Calculated properties

VPtGa (space group F-43m) | DFT (r2SCAN) | mean atomic volume 17 A^3/atom
I-4 Ti3Ge(110) on R-3c Al2O3(01-12) | r2SCAN+rVV10 with HSE06 band edges (remark: this method failed a lab check: a barrier's change between two metals on one substrate) | Ec − EF at the interface 3.07 eV | EF − Ev at the interface 5.12 eV
LaMg4Pt (space group Pmma) | DFT (r2SCAN) | mean Bader effective charge QB of La 1.09 e | mean Bader effective charge QB of Mg 0.80 e | mean Bader effective charge QB of Pt -4.31 e
Al1 Au1 Nb1 (space group I4mm, tetragonal), neutral Al-site vacancy, 27-atom supercell, referenced to the pure elements | DFT-PBEsol | E_form 1.8 eV